First-principles data

Calculations on SrLa5Sb6 (space group C2/m) with r2SCAN+rVV10 yield an enthalpy of formation of -1.42 eV/atom.
Calculations on AgZnVSO3 (space group P1) with HSE06 hybrid DFT yield a calculated smallest direct gap of 3.265 eV.
With PET-MAD, on structures that it relaxed and DFT didn't, we obtain for the (10-10) surface of AlTi4N3 (aluminum titanium nitride) (space group P6_3/mmc) (remark: on (10−10), with the saddle 0.54 eV below the gas) an energy barrier for dissociating gaseous N2 on the surface from a machine learning force field (MLFF), with structures optimised by the same model of 0.00 eV.
Calculations on NaTl3Mn2Br9 (sodium thallium manganese bromide) (space group P-3m1) with r2SCAN+U+rVV10 yield a Js of 0.24 T and a spin polarization at the Fermi level of 100 %.
Calculations on Co2IrPt3 (space group Cmmm) with r2SCAN meta-GGA yield a net spin moment of 1.00 μ_B/atom.
Calculations on Ca6Sn2Ge (calcium tin germanide) (space group P-62m) with r2SCAN shifted to the HSE06 gap yield a n(0) of 4.43, an optical permittivity ε_opt of 19.6, a RI at 589 nm of 4.23, a zero-frequency electronic birefringence Δn(0) of 1.467, a birefringence Δn at 589 nm of 0.270 and an optical absorption edge at 1 μm⁻¹ (direct transitions only) of 0.34 eV.
Calculations on C10H4Cl8N2Zn (space group P4_2nm) with r2SCAN+rVV10 yield a mean Bader basin volume V_Bader of Zn of 12.2 Å^3, a mean Bader basin volume V_Bader of C of 9.3 Å^3, a mean Bader basin volume V_Bader of N of 13.6 Å^3, a mean Bader basin volume V_Bader of H of 5.6 Å^3 and a mean Bader basin volume V_Bader of Cl of 30.1 Å^3.
With evGW0@r2SCAN, we obtain for As1 F4 (space group P1) (at a pressure of 1.5 GPa) a calculated smallest direct gap of 9.255 eV.
Calculations on intermetallic Mg3Rh4Al (space group Im-3m) with r2SCAN meta-GGA yield a calculated band gap of 0.00 eV.
Calculations on intermetallic V2Rh3Ir3 (space group Pmmm) with r2SCAN meta-GGA yield a plasma energy of 5.36 eV, an RMS Fermi velocity of 5.82 ×10⁵ m/s, a resistivity–mean free path product (ρλ) of 10.7 ×10⁻¹⁶ Ω m², a min. plasma freq. of 5.27 eV, a largest principal plasma frequency of 5.42 eV and a resistivity–mean free path product along the best axis of 10.2 ×10⁻¹⁶ Ω m².
Calculations on Ni3Sb (space group Pmmn) with r2SCAN meta-GGA yield a N(EF) including spin-orbit coupling of 0.70 per eV per atom.
Calculations on FeV2Si2 (iron vanadium silicide) (space group P4/mbm) with GGA-PBEsol yield an average volume per atom of 12.3 Å³ per atom.
Calculations on Cl4 Si1 (space group I-43m) (at a pressure of 2 GPa) with DFT-LDA yield a CBM effective mass of 0.76 m0.
Calculations on interstitial H next to interstitial H in rhombohedral LaAlO3 (space group R-3c) with r2SCAN meta-GGA yield a (2+/0) defect level above the top of the valence band of 2.51 eV.
Calculations on Hg1 Li1 P1 S4 (space group I-4) with r2SCAN meta-GGA yield a minimum P–S interatomic distance of 2.05 Å, a minimum Li–S interatomic distance of 2.43 Å and a minimum Hg–S interatomic distance of 2.56 Å.
With rVV10, we obtain for C14H12N2Se4 (space group P-1) (at a pressure of 2 GPa) (remark: doubtful: the gap is so narrow that the bands may be inverted) a CBM effective mass of 0.71 m0.
Calculations on Mg2SnVO6 (space group P1) with r2SCAN+U yield a Js of 0.11 T.
With the relaxation of a second structure type (r2SCAN+rVV10), we obtain for HgInTe2 (mercury indium telluride) (space group R-3m) a DFT-calculated bandgap of the chalcopyrite phase of 0.00 eV.
Calculations on As1 Au3 Bi1 Na2 Rb1 (space group R3m) with HSE06 hybrid DFT yield a calculated band gap of 0.78 eV.
With r2SCAN meta-GGA, we obtain for Nb6SnSb (niobium tin antimonide) (space group Pm-3) a mean Bader basin volume V_Bader of Nb of 17.1 Å^3, a mean Bader basin volume V_Bader of Sn of 22.3 Å^3 and a mean Bader basin volume V_Bader of Sb of 23.2 Å^3.
With r2SCAN meta-GGA, we obtain for LaPaV2O8 (lanthanum protactinium vanadium oxide) (space group I-4) an energy above the hull (EAH) of 96 meV atom⁻¹, an atomisation energy per atom of 6.76 eV/atom, a mass per unit volume of 6.46 g/cm³ and a heat of formation with spin-orbit effects included of -3.240 eV/atom.
With r2SCAN+rVV10 with HSE06 band edges, we obtain for a hexagonal Ti(0001)/rhombohedral YOF(0001) stack (remark: this method failed a lab check: a barrier's change between two metals on one substrate) an n-type Schottky barrier height of 1.72 eV and a p-type Schottky barrier height of 4.94 eV.
With r2SCAN meta-GGA, we obtain for Lu4CoB13 (space group P4/mnc) a σ_abs/V for a small spherical nanoparticle in water at λ = 400–700 nm of 17 μm²/μm³ and a σ_abs/V for a small spherical nanoparticle in water at λ = 700–1350 nm of 7.2 μm²/μm³.
Calculations on Mo/AlGaN2(10-10) with r2SCAN with HSE06 band edges (remark: this method failed its lab check) yield an n-type Schottky barrier height of 1.84 eV and a p-type Schottky barrier height of 2.35 eV.
With PET-OMat-S (machine-learned potential), we obtain for Ag1 Br1 H3 N1 (010) (space group P2_1/m) (film thickness 11.8 Å) a surface energy per unit area of 0.07 J/m².
With r2SCAN+U, we obtain for Rb4Y3PuO8 (rubidium yttrium plutonium oxide) (space group R-3m) a Js of 0.21 T.
Calculations on CoNi3Si8 (cobalt nickel silicide) (space group Pm-3m) (-1.5% [110] uniaxial strain) with r2SCAN meta-GGA yield a density of states N(E) averaged over approximately EF ± 0.4 eV of 0.138 states/eV per atom, an E_strained − E_unstrained of 1.809 meV atom⁻¹ and a stress along the uniaxial loading direction (positive for tension) of -3.295 GPa.
With r2SCAN+SOC, we obtain for holes in TlAlF4 (space group C2/c) a Seebeck coefficient (1e+18 cm⁻³ doping, 900 K) of 843 μV K⁻¹, a Seebeck coefficient (1e+19 cm⁻³ doping, 900 K) of 644 μV K⁻¹, a Seebeck coefficient (1e+20 cm⁻³ doping, 900 K) of 446 μV K⁻¹ and a Seebeck coefficient (1e+21 cm⁻³ doping, 900 K) of 246 μV K⁻¹.
Calculations on NbCo4Ga3 (space group R-3m) with r2SCAN meta-GGA yield an enthalpy of formation of -0.22 eV/atom.
Calculations on C1 Hf1 Sb1 Zr1 (11-20) (space group P-3m1) (film thickness 8.5 Å) with r2SCAN+SOC yield a density of states N(E) averaged over approximately EF ± 0.2 eV of 0.381 states/eV per atom.
Calculations on RbMgAgTe2 (rubidium magnesium silver telluride) (space group I-4m2) (+0.5% [001] uniaxial strain) with r2SCAN meta-GGA yield a lowest Γ-point phonon frequency excluding acoustic modes (imaginary reported as negative) of 44.64 cm^-1, an ε∞ (isotropic average) of 5.378 and an orientationally averaged refractive index in the long-wavelength limit of 2.319.
Calculations on Cs2NiMoSe4 (cesium nickel molybdenum selenide) (space group Fddd) with r2SCAN+rVV10 shifted to the HSE06 gap yield a calculated blueshift of the absorption onset from the bandgap of 0.45 eV, an optical absorption edge at 10 μm⁻¹ (direct transitions only) of 1.97 eV and a maximum theoretical PV efficiency for a 0.5-micrometer-thick absorber (direct absorption only) of 19.1 %.